Compound  Symmetry  Functional  Result
Na5Sm4Si4O16F  No. 82  r²SCAN  ordinary refractive index 1.727; index of refraction for c-polarized light 1.739
LiP5  Pna21  r²SCAN  refractive index for light polarized along the a axis 3.115; refractive index nb (E ∥ b) 2.949; index of refraction for c-polarized light 3.155